DFT results

Crystal	Space group	System	Method	Remark	Result
ZnO	F-43m	electrons	HSE06 with spin–orbit coupling	-	Seebeck coefficient α for a doping density of 1e+18/cm³ at 300 K -313 μV K⁻¹; Seebeck coefficient α for a doping density of 1e+19/cm³ at 300 K -136 μV K⁻¹; Seebeck coefficient α for a doping density of 1e+20/cm³ at 300 K -36 μV K⁻¹
monoclinic BaBiO3	C2/m	holes	r²SCAN with spin–orbit coupling	The undoped crystal's own electrons and holes change the coefficient by 10 μV/K or more up to 10¹⁸ per cm³ at 300 K, up to 10²⁰ at 600 K and up to 10²⁰ at 900 K, and the second set's often at heavier doping and lower temperature too. Those values, of which some even have their sign reversed, hang on the gap, and on giving electrons and holes the same relaxation time. r2SCAN usually makes a gap too narrow. HSE06 gives these bands a gap of 0.59 eV	Seebeck coefficient α for a doping density of 1e+18/cm³ at 300 K 386 μV K⁻¹; Seebeck coefficient α for a doping density of 1e+19/cm³ at 300 K 433 μV K⁻¹; Seebeck coefficient α for a doping density of 1e+20/cm³ at 300 K 240 μV K⁻¹; Seebeck coefficient α for a doping density of 1e+21/cm³ at 300 K 65 μV K⁻¹
Hg1 Mg2 Se5 Zn2	I-4m2, no. 119	holes	HSE06 with spin–orbit coupling	-	Seebeck coefficient α for a doping density of 1e+18/cm³ at 300 K 508 μV K⁻¹; Seebeck coefficient α for a doping density of 1e+19/cm³ at 300 K 316 μV K⁻¹; Seebeck coefficient α for a doping density of 1e+20/cm³ at 300 K 159 μV K⁻¹; Seebeck coefficient α for a doping density of 1e+21/cm³ at 300 K 47 μV K⁻¹
ordered ZnTe₀.₅S₀.₅	Cm, no. 8	holes	HSE06 with spin–orbit coupling	-	Seebeck coefficient α for a doping density of 1e+18/cm³ at 300 K 477 μV K⁻¹; Seebeck coefficient α for a doping density of 1e+19/cm³ at 300 K 288 μV K⁻¹; Seebeck coefficient α for a doping density of 1e+20/cm³ at 300 K 141 μV K⁻¹; Seebeck coefficient α for a doping density of 1e+21/cm³ at 300 K 23 μV K⁻¹